{"formula": "rhombohedral scandium aluminate", "sg": "R3c", "xc": "DFT-r2SCAN", "unit cell volume (hexagonal axes, Z = 6) [Å³]": 292.2}
{"formula": "In2GaSb3", "sg": "C222", "xc": "PBE+D3", "unit cell volume (24 atoms) [Å³]": 810.5}
{"formula": "tetragonal MgSnO2(OH)2", "sg": "P4_2/m", "xc": "DFT-r2SCAN", "unit cell volume [Å³]": 357.8, "number of atoms in the cell": 32, "volume per atom [Å³]": 11.18}
{"formula": "hexagonal WPb2", "sg": "P6_222", "xc": "SevenNet-0 (machine-learned potential)", "remark": "doubtful: it relaxed to a cell whose proportions differ from the given one's by over 8%", "unit cell volume (Z = 3) [Å³]": 220.8, "volume per atom [Å³]": 24.54}
{"formula": "orthorhombic Cs2RbAgF4", "sg": "Immm", "xc": "DFT-PBEsol", "unit cell volume (16 atoms) [Å³]": 360.1, "volume per atom [Å³]": 22.51}
{"formula": "tetragonal barium metaplumbate", "sg": "I4/mcm", "xc": "DFT-PBEsol", "unit cell volume [Å³]": 312.4, "number of atoms in the cell": 20}
{"formula": "IrCu", "sg": "Cmmm", "xc": "vdW-DF-C09", "unit cell volume [Å³]": 53.02, "number of atoms in the cell": 4, "volume per atom [Å³]": 13.26}
{"formula": "orthorhombic Ca5Al2Si2N8", "sg": "Pbcn", "xc": "DFT-r2SCAN", "unit cell volume (68 atoms) [Å³]": 875.2}
{"formula": "tetragonal PtPb3Se3Te", "sg": "P4/mmm", "xc": "PET-OMat-S (machine-learned potential)", "unit cell volume [Å³]": 222.5, "number of atoms in the cell": 8}
{"formula": "monoclinic Y2NBr3", "sg": "C2/m", "xc": "r2SCAN+D3", "unit cell volume [Å³]": 613.2, "number of atoms in the cell": 24}
{"formula": "monoclinic NaYbSi2O6", "sg": "C2/c", "xc": "DFT-r2SCAN", "unit cell volume [Å³]": 490.8, "number of formula units Z": 4, "volume per atom [Å³]": 12.27}
{"formula": "zinc-blende germanium carbide", "xc": "PBE+D3(BJ)", "unit cell volume (8 atoms) [Å³]": 96.46, "volume per atom [Å³]": 12.06}
{"formula": "CdSbAsO6", "sg": "P312", "xc": "r2SCAN+rVV10", "unit cell volume (9 atoms) [Å³]": 106.4}
{"formula": "monoclinic Y2MgSiO6", "sg": "P2_1/c", "xc": "r2SCAN0", "unit cell volume (20 atoms) [Å³]": 203.0, "volume per atom [Å³]": 10.15}
{"formula": "monoclinic ordered Sn0.5Ge0.5O2", "sg": "P2/c", "xc": "DFT-r2SCAN", "unit cell volume [Å³]": 125.2, "number of atoms in the cell": 12}
{"formula": "orthorhombic PZT 50/50", "sg": "Pmm2", "xc": "DFT-PBEsol", "unit cell volume (10 atoms) [Å³]": 135.9}